Calculated properties

[r2SCAN+rVV10] BiLa3NSe (P21/m): resistivity times mean free path along worst axis = 51.7 ×10⁻¹⁶ Ω m²
[r2SCAN] Pu2CeNaS4 (P2/m): resistivity times mean free path along worst axis = 326 ×10⁻¹⁶ Ω m², spin polarisation of current = 46 %
[r2SCAN] IrSc3C4 (Immm): resistivity times mean free path along worst axis = 75.4 ×10⁻¹⁶ Ω m²
[r2SCAN] AgMg5 (P4/mmm): resistivity times mean free path along worst axis = 11.1 ×10⁻¹⁶ Ω m²
[r2SCAN] InNb6Te8 (P-6): resistivity times mean free path along worst axis = 548 ×10⁻¹⁶ Ω m²
[r2SCAN] ZnAg3Sr2 (Fmmm): resistivity times mean free path along worst axis = 20.6 ×10⁻¹⁶ Ω m²
[r2SCAN] Ga2VTi3 (Cmmm): resistivity times mean free path along worst axis = 18.8 ×10⁻¹⁶ Ω m², spin polarisation of current = -15 %
[r2SCAN+rVV10] AsTe2 (Pnma): resistivity times mean free path along worst axis = 591 ×10⁻¹⁶ Ω m²
[r2SCAN] Ru2LaPN (Cmcm): resistivity times mean free path along worst axis = 20.2 ×10⁻¹⁶ Ω m²
[r2SCAN] MnLaAs2 (I4/mmm): resistivity times mean free path along worst axis = 74.4 ×10⁻¹⁶ Ω m²
[r2SCAN] W3B2 (Immm): resistivity times mean free path along worst axis = 14.8 ×10⁻¹⁶ Ω m²
[r2SCAN] Al3PtSc3Ge2 (P-62m): resistivity times mean free path along worst axis = 25.3 ×10⁻¹⁶ Ω m²